r²SCAN+U run on SrCa7Mn5Ti3O23 [P1] finished: unit cell volume = 438.0 Å³, number of atoms in the cell = 39, volume per atom = 11.23 Å³
r2SCAN run on GaAlN2 [P3m1] finished: volume of the unit cell = 43.60 Å³, number of atoms in the cell = 4
rVV10 run on SnPbSeTe [R3m] finished: cell volume V (hexagonal axes, 12 atoms) = 385.0 Å³, volume per atom = 32.08 Å³
r²SCAN+rVV10 run on SrBiS2F [P4/nmm] finished: unit cell volume (10 atoms) = 225.8 Å³
MACE-MPA-0 (machine-learned potential) run on L12-ordered NiPt3 finished: unit cell volume = 58.49 Å³, number of atoms in the cell = 4
r2SCAN run on Pb5Ge3O11 [No. 174] finished: cell volume (Z = 3) = 972.4 Å³, volume per atom = 17.06 Å³
WC run on Nb3CoAl3Ge2 [No. 189] finished: unit cell volume (9 atoms) = 136.3 Å³
SCAN+rVV10 run on NbCu7 [No. 225] finished: volume of the unit cell (32 atoms) = 396.1 Å³, volume per atom = 12.38 Å³
PBEsol run on ScAlO3 [No. 160] finished: unit cell volume (hexagonal axes, Z = 3) = 155.5 Å³
r2SCAN run on MgNi3Ge2 [No. 194] finished: unit cell volume (Z = 2) = 157.0 Å³, volume per atom = 13.08 Å³
r²SCAN+rVV10 run on NiAsSe [No. 198] finished: cell volume V = 197.0 Å³, number of formula units Z = 4, volume per atom = 16.42 Å³
optB88-vdW run on SrHOBr [No. 186] finished: unit cell volume (8 atoms) = 161.3 Å³
PET-MAD-S 1.6+D3(BJ) (machine-learned potential) run on Rb4SSe [No. 123] finished: unit cell volume = 240.0 Å³, number of formula units Z = 1
LDA run on Ge3C5 [No. 8] finished: volume of the unit cell = 164.0 Å³, number of formula units Z = 2
PBEsol run on YCuO3 [No. 62] finished: unit cell volume = 221.4 Å³, number of formula units Z = 4, volume per atom = 11.07 Å³
r²SCAN+U run on Li11Co6O18 [No. 43] finished: volume of the conventional unit cell (280 atoms) = 2274 Å³
rigid-ion Morse (force field) run on Mg5Zn3O8 [I4/mmm] finished: unit cell volume = 299.1 Å³, number of atoms in the cell = 32
LDA run on AsSb3SeTe5 [No. 8] finished: cell volume V (20 atoms) = 586.6 Å³
PBEsol run on Pt4Pd5Ge4 [No. 87] finished: cell volume = 388.5 Å³, number of atoms in the cell = 26
r2SCAN run on 1T-PdTe2 finished: conventional cell volume = 75.34 Å³, number of atoms in the cell = 3, volume per atom = 25.11 Å³
r2SCAN run on TiOsTl2 [No. 216] finished: unit cell volume (Z = 4) = 305.9 Å³, volume per atom = 19.12 Å³
LDA run on Y5In [No. 123] finished: unit cell volume = 168.7 Å³, number of atoms in the cell = 6, volume per atom = 28.11 Å³
r2SCAN run on MnFe7N2 [No. 139] (remark: not the ground state; doubtful: two programs disagree under PBEsol) finished: volume of the unit cell = 222.5 Å³, number of formula units Z = 2
MACE-MPA-0 (machine-learned potential) run on ordered HfMo0.5W0.5O5 [No. 6] finished: conventional cell volume = 188.9 Å³, number of atoms in the cell = 14
PBEsol run on La2GdPb9 [No. 164] finished: cell volume (12 atoms) = 344.3 Å³
r2SCAN run on LiCaCd [No. 63] finished: conventional cell volume (Z = 8) = 598.1 Å³, volume per atom = 24.92 Å³
PBEsol run on V2CrB6 [No. 191] finished: cell volume V = 68.31 Å³, number of atoms in the cell = 9, volume per atom = 7.590 Å³
r2SCAN run on MgNi3Si2 [No. 194] finished: conventional cell volume (Z = 2) = 147.0 Å³
PBE run on LaLuO3 [No. 156] finished: conventional cell volume (Z = 1) = 74.51 Å³, volume per atom = 14.90 Å³
r²SCAN+rVV10 run on Si6Se [No. 51] finished: volume of the unit cell (28 atoms) = 593.3 Å³, volume per atom = 21.19 Å³
PBE+D3(BJ) run on Nb2SSe3 [No. 187] finished: cell volume = 247.7 Å³, number of formula units Z = 2
optB86b-vdW run on MnIr7 [No. 225] (remark: not the ground state) finished: unit-cell volume (Z = 4) = 451.2 Å³